Simulation summary

PET-MAD, harmonic, on a structure that the potential relaxed and DFT didn't predicts that Au₂InSn₂Si₃ [P3̄m1] has an edge ratio ν_high/ν_low of the lowest-lying vibrational band gap predicted by an ML potential (1 for a gapless spectrum) of 1, a zero-point energy from a machine-learned potential of 33.0 meV per atom and a harmonic lattice entropy at 298 K from ML force field phonons of 304.8 J/(mol K). In experiments on Be2C (Fm-3m), the standard entropy is 16.3 J/(mol K) (298 K). a learned potential, harmonic, on a structure that the potential relaxed and DFT didn't gives antifluorite diberyllium carbide (Be2C) an edge ratio ν_high/ν_low of the lowest-lying vibrational band gap predicted by an ML potential (1 for a gapless spectrum) of 1, a zero-point energy from a machine-learned potential of 117.3 meV per atom and a harmonic lattice entropy at 298 K from ML force field phonons of 18.6 J/(mol K). a learned potential, harmonic, on a structure that the potential relaxed and DFT didn't predicts that Pb₂WO₅ [C2/m] has an edge ratio ν_high/ν_low of the lowest-lying vibrational band gap predicted by an ML potential (1 for a gapless spectrum) of 1.5, a zero-point energy from a machine-learned potential of 55.1 meV per atom and a harmonic lattice entropy at 298 K from ML force field phonons of 244.8 J/(mol K). PET-MAD, harmonic, on a structure that the potential relaxed and DFT didn't predicts that Sr2Y2O5 [Pbam] has an edge ratio ν_high/ν_low of the lowest-lying vibrational band gap predicted by an ML potential (1 for a gapless spectrum) of 1, a zero-point energy from a machine-learned potential of 50.6 meV per atom and a harmonic lattice entropy at 298 K from ML force field phonons of 212.4 J/(mol K). PET-MAD, harmonic, on a structure that the potential relaxed and DFT didn't predicts that Hf₇Si [Fmmm] has an edge ratio ν_high/ν_low of the lowest-lying vibrational band gap predicted by an ML potential (1 for a gapless spectrum) of 1.6, a zero-point energy from a machine-learned potential of 25.0 meV per atom and a harmonic lattice entropy at 298 K from ML force field phonons of 317.6 J/(mol K). a learned potential, harmonic, on a structure that the potential relaxed and DFT didn't predicts that Nb4Al4Si4C11 [R-3m] has an edge ratio ν_high/ν_low of the lowest-lying vibrational band gap predicted by an ML potential (1 for a gapless spectrum) of 1, a zero-point energy from a machine-learned potential of 91.6 meV per atom and a harmonic lattice entropy at 298 K from ML force field phonons of 288 J/(mol K). PET-OMat, harmonic, on a structure that the potential relaxed and DFT didn't gives TiWSn2 [P-3m1] an edge ratio ν_high/ν_low of the lowest-lying vibrational band gap predicted by an ML potential (1 for a gapless spectrum) of 1, a zero-point energy from a machine-learned potential of 27.3 meV per atom and a harmonic lattice entropy at 298 K from ML force field phonons of 153.2 J/(mol K). a learned potential, harmonic, on a structure that the potential relaxed and DFT didn't gives Zr₂Nb₅Pb [P4/mmm] an edge ratio ν_high/ν_low of the lowest-lying vibrational band gap predicted by an ML potential (1 for a gapless spectrum) of 1, a zero-point energy from a machine-learned potential of 26.1 meV per atom and a harmonic lattice entropy at 298 K from ML force field phonons of 296.8 J/(mol K). PET-MAD, harmonic, on a structure that the potential relaxed and DFT didn't gives Sc2ZrO5 [Cmcm] an edge ratio ν_high/ν_low of the lowest-lying vibrational band gap predicted by an ML potential (1 for a gapless spectrum) of 1, a zero-point energy from a machine-learned potential of 68.1 meV per atom and a harmonic lattice entropy at 298 K from ML force field phonons of 138.4 J/(mol K). a learned potential, harmonic, on a structure that the potential relaxed and DFT didn't gives MoZn₄In₇Sn₄Sb₁₅I [P1] an edge ratio ν_high/ν_low of the lowest-lying vibrational band gap predicted by an ML potential (1 for a gapless spectrum) of 1, a zero-point energy from a machine-learned potential of 22.8 meV per atom and a harmonic lattice entropy at 298 K from ML force field phonons of 1370 J/(mol K). PET-MAD, harmonic, on a structure that the potential relaxed and DFT didn't predicts that NiInC [Pm] has an edge ratio ν_high/ν_low of the lowest-lying vibrational band gap predicted by an ML potential (1 for a gapless spectrum) of 1, a zero-point energy from a machine-learned potential of 74.8 meV per atom and a harmonic lattice entropy at 298 K from ML force field phonons of 77.1 J/(mol K). PET-MAD, harmonic, on a structure that the potential relaxed and DFT didn't predicts that CaMgGe₂ [Pnma] has an edge ratio ν_high/ν_low of the lowest-lying vibrational band gap predicted by an ML potential (1 for a gapless spectrum) of 1.15, a zero-point energy from a machine-learned potential of 30.3 meV per atom and a harmonic lattice entropy at 298 K from ML force field phonons of 136.8 J/(mol K). a learned potential, harmonic, on a structure that the potential relaxed and DFT didn't gives MgMnF₆ [R3̄] an edge ratio ν_high/ν_low of the lowest-lying vibrational band gap predicted by an ML potential (1 for a gapless spectrum) of 1.08, a zero-point energy from a machine-learned potential of 64.1 meV per atom and a harmonic lattice entropy at 298 K from ML force field phonons of 157.6 J/(mol K). PET-MAD, harmonic, on a structure that the potential relaxed and DFT didn't gives TaPd₂Ge₃ [Pmc2₁] an edge ratio ν_high/ν_low of the lowest-lying vibrational band gap predicted by an ML potential (1 for a gapless spectrum) of 1, a zero-point energy from a machine-learned potential of 28.8 meV per atom and a harmonic lattice entropy at 298 K from ML force field phonons of 208.2 J/(mol K). PET-MAD, harmonic, on a structure that the potential relaxed and DFT didn't gives Ba₂TiSiP₄ [Fddd] an edge ratio ν_high/ν_low of the lowest-lying vibrational band gap predicted by an ML potential (1 for a gapless spectrum) of 1.09, a zero-point energy from a machine-learned potential of 39.3 meV per atom and a harmonic lattice entropy at 298 K from ML force field phonons of 259.2 J/(mol K). a learned potential, harmonic, on a structure that the potential relaxed and DFT didn't predicts that CaSb2O6 [P-31m] has an edge ratio ν_high/ν_low of the lowest-lying vibrational band gap predicted by an ML potential (1 for a gapless spectrum) of 1.22, a zero-point energy from a machine-learned potential of 75.2 meV per atom and a harmonic lattice entropy at 298 K from ML force field phonons of 153.0 J/(mol K). PET-OMat, harmonic, on a structure that the potential relaxed and DFT didn't gives HfV₂O₅ [Cmcm] an edge ratio ν_high/ν_low of the lowest-lying vibrational band gap predicted by an ML potential (1 for a gapless spectrum) of 1.03, a zero-point energy from a machine-learned potential of 66.0 meV per atom and a harmonic lattice entropy at 298 K from ML force field phonons of 148.8 J/(mol K). PET-MAD, harmonic, on a structure that the potential relaxed and DFT didn't gives YTi3N5 [Cmcm] an edge ratio ν_high/ν_low of the lowest-lying vibrational band gap predicted by an ML potential (1 for a gapless spectrum) of 1, a zero-point energy from a machine-learned potential of 72.0 meV per atom and a harmonic lattice entropy at 298 K from ML force field phonons of 147.6 J/(mol K). PET-OMat, harmonic, on a structure that the potential relaxed and DFT didn't predicts that ZrVGe₂ [Pbam] has an edge ratio ν_high/ν_low of the lowest-lying vibrational band gap predicted by an ML potential (1 for a gapless spectrum) of 1, a zero-point energy from a machine-learned potential of 34.0 meV per atom and a harmonic lattice entropy at 298 K from ML force field phonons of 123.6 J/(mol K). a learned potential, harmonic, on a structure that the potential relaxed and DFT didn't gives Ti₅ON₄ [I4/m] an edge ratio ν_high/ν_low of the lowest-lying vibrational band gap predicted by an ML potential (1 for a gapless spectrum) of 1.26, a zero-point energy from a machine-learned potential of 72.7 meV per atom and a harmonic lattice entropy at 298 K from ML force field phonons of 155 J/(mol K). a learned potential, harmonic, on a structure that the potential relaxed and DFT didn't predicts that Sc2GeSe [R-3m] has an edge ratio ν_high/ν_low of the lowest-lying vibrational band gap predicted by an ML potential (1 for a gapless spectrum) of 1, a zero-point energy from a machine-learned potential of 33.4 meV per atom and a harmonic lattice entropy at 298 K from ML force field phonons of 123.6 J/(mol K). PET-MAD, harmonic, on a structure that the potential relaxed and DFT didn't gives Sr₃SnO₄ [R3m] an edge ratio ν_high/ν_low of the lowest-lying vibrational band gap predicted by an ML potential (1 for a gapless spectrum) of 1.11, a zero-point energy from a machine-learned potential of 41.6 meV per atom and a harmonic lattice entropy at 298 K from ML force field phonons of 228.8 J/(mol K). PET-MAD, harmonic, on a structure that the potential relaxed and DFT didn't gives NiIn₂Sb₃ [P2] an edge ratio ν_high/ν_low of the lowest-lying vibrational band gap predicted by an ML potential (1 for a gapless spectrum) of 1.04, a zero-point energy from a machine-learned potential of 23.3 meV per atom and a harmonic lattice entropy at 298 K from ML force field phonons of 249.0 J/(mol K). PET-MAD, harmonic, on a structure that the potential relaxed and DFT didn't predicts that SrLaCuN2 [Cmcm] has an edge ratio ν_high/ν_low of the lowest-lying vibrational band gap predicted by an ML potential (1 for a gapless spectrum) of 1.4, a zero-point energy from a machine-learned potential of 44.2 meV per atom and a harmonic lattice entropy at 298 K from ML force field phonons of 143.0 J/(mol K).